Calculated properties

Crystal & Space group & Method & Result \\
\hline
AlB2-type DyGa$_{2}$ & - & r2SCAN meta-GGA & modulus of rigidity 63.8 GPa; Young modulus 153 GPa; Poisson ratio 0.20; mass per unit volume 8.12 g/cm3; bulk modulus −V(∂P/∂V) 80.8 GPa; universal elastic anisotropy index 0.17 \\
Ta$_{4}$BeAl & P4/mcc & r2SCAN meta-GGA & modulus of rigidity 121 GPa; Young modulus 300 GPa \\
Pt6Ga8Si & R-3 & r2SCAN meta-GGA & modulus of rigidity 46.0 GPa; Young modulus 126 GPa; Poisson ratio 0.37; mass per unit volume 12 g/cm3; bulk modulus −V(∂P/∂V) 155 GPa; universal elastic anisotropy index 0.12 \\
Sc$_{6}$SnAs$_{2}$S$_{3}$ & C2/m & r2SCAN meta-GGA & modulus of rigidity 55.1 GPa; Young modulus 137 GPa; Poisson ratio 0.24; mass per unit volume 4.40 g/cm3; bulk modulus −V(∂P/∂V) 87.9 GPa; universal elastic anisotropy index 0.56 \\